DFT results

DFT (r2SCAN) predicts that the 193Ir Mössbauer spectrum of Y2NiIrGa4 (Amm2, #38) has a δ(Ir) relative to metallic Ir of 0.46 mm/s.
DFT (r2SCAN) predicts that the 193Ir Mössbauer spectrum of HfIrAl (Cmcm, #63) has a δ(Ir) relative to metallic Ir of 1.45 mm/s.